When copper(II) aluminate (space group I4_1/amd) is calculated with DFT-r2SCAN, the DOS near EF (about ±0.4 eV) is 0.425 states/eV per atom, the spin polarization around the Fermi energy is -96.70 % and the maximum atom-resolved spin moment is 0.668 μ_B.
When cesium magnesium bismuth chloride (CsMgBiCl6) (space group P312) (at 3 GPa) is calculated with DFT-HSE06, the calculated electronic band gap is 4.8 eV.
When Sr2N2I (space group C2/c) is calculated with DFT-r2SCAN, the E above hull is 2 meV/atom, the atomisation energy per atom is 3.99 eV/atom, the density ρ is 4.69 g/cm^3 and the ΔHf (incl. SOC) is -1.104 eV/atom.
When TaVO5 (space group Pnma) is calculated with DFT-r2SCAN (remark: has imaginary modes), the high-frequency dielectric constant ε∞ is 4.38, the refractive index is 2.09, the birefringence Δn is 0.035, the reflectance R (hν < Eg) is 0.125, the electronic polarizability is 14.6 Å³ per formula unit and the frequency of the highest polar LO mode is 1073 cm⁻¹.
When IrCuZn2 (space group Pmmn) is calculated with DFT-r2SCAN, the reflectivity for light of wavelength 450 nm is 52 %, the reflectivity for light of wavelength 550 nm is 61 %, the reflectivity for light of wavelength 633 nm is 66 % and the reflectivity for light of wavelength 650 nm is 67 %.
We ran r2SCAN+rVV10 on Zn(0001) on BN(0001) (layered boron nitride structure) (remark: this method failed its lab check) and found that its work of interfacial separation per unit area is 0.41 J m-2, its interfacial work of adhesion (bounded above by 2γ of the metal) is 0.41 J m-2 and its equilibrium contact angle is 107 °.
We ran DFT-r2SCAN on La12Ni6Bi (space group Im-3) and found that its lanthanum 5d density of states at the Fermi energy per eV per lanthanum atom is 1.30, its lanthanum 4f density of states at the Fermi energy per eV per lanthanum atom is 0.13, its nickel 3d density of states at the Fermi energy per eV per nickel atom is 0.29, its bismuth 6s density of states at the Fermi energy per eV per bismuth atom is 0.058 and its bismuth 6p density of states at the Fermi energy per eV per bismuth atom is 0.34.
We ran DFT-r2SCAN on the Y-Sc-Pt compound Y2Sc3Pt2 (space group C2/m) and found that its saturation magnetization is 0.14 T and its electron spin polarisation at εF is 33 %.